Formula; Space group; Functional; Result
La₂AgAu₄Al₃; P4̄m2, #115; r²SCAN; "mean Bader effective charge QB of La 1.65 e; mean Bader effective charge QB of Ag -0.21 e; mean Bader effective charge QB of Au -1.92 e; mean Bader effective charge QB of Al 1.53 e"
Nb₂MnIr₅; Amm2, #38; r²SCAN; "Nb 4d electron count per atom (filled states) 4.2; niobium 4d band centre (filled states only, Fermi level at zero) -3.38 eV; Mn 3d electron count per atom (filled states) 5.6; manganese 3d band centre (filled states only, Fermi level at zero) -3.07 eV; Ir 5d electron count per atom (filled states) 7.9; iridium 5d band centre (filled states only, Fermi level at zero) -3.57 eV"
SbCl2F5; P-1; r2SCAN+rVV10; "me* (14° from [100]) 0.92 m_e; electron effective mass at 12° from the normal to the ac plane 1.4 m_e; electron m* at 8° relative to the c axis 6.5 m_e"
Sr₂B₅O₉(OH)·H₂O; P1, #1; r²SCAN; "Froehlich coupling parameter of the electron polaron 3.08; electron-polaron binding energy Eb 209 meV; polaron mass for electrons 1.1 m_e; hole polaron coupling constant (Froehlich alpha) 12.8; average ħω_LO 65 meV"